Simulation summary

Mn4PdS8 (C2/m)
functional: r²SCAN
ΔH_f: -0.75 eV/atom

La2Rh4CuSb3 (P-4m2)
functional: r²SCAN
(ρλ)_max (worst transport axis): 57.7 ×10⁻¹⁶ Ω m²

LiAcPt2Sn2 (P-3m1)
functional: r²SCAN
Fermi-level density of states g(E_F) in the presence of SOC: 0.52 per eV per atom

KSbTe2 (R3m)
functional: r²SCAN
calculated minimum direct band gap: 1.429 eV

CaSe(100) (Fm-3m) on BaO2(001) (I4/mmm)
functional: r2SCAN+rVV10 with HSE06 band edges
barrier height for holes going from CaSe to BaO2: 1.09 eV
barrier height for electrons going from BaO2 to CaSe: 0.08 eV

YTiPd6 (P4/mmm)
functional: r²SCAN
remark: metallic, and in good metals electrons carry most of the heat
Pugh ratio (K/G): 2.23
speed of sound (longitudinal): 5.07 km/s
shear wave velocity: 2.68 km/s
v_m: 3.00 km/s
Θ_D: 355 K
minimum lattice thermal conductivity: 0.92 W m-1 K-1

CaZnPb2As4 (I-4)
functional: PET-OMat-S (machine-learned potential)
C44: 12.49 GPa
Poisson's ratio ν_H in the Hill approximation: 0.384
polycrystalline P-wave velocity: 3.122 km/s
transverse elastic wave velocity in the polycrystal: 1.356 km/s
Debye temperature derived from elastic moduli: 144.6 K

amorphous B51Mg26Si13Ca10 oxide
functional: r2SCAN+rVV10
remark: a learned potential made the glass
site-averaged B Born charge: 2.14 e
site-averaged Ca Born charge: 2.37 e
site-averaged Mg Born charge: 2.04 e
site-averaged O Born charge: -1.64 e
site-averaged Si Born charge: 3.15 e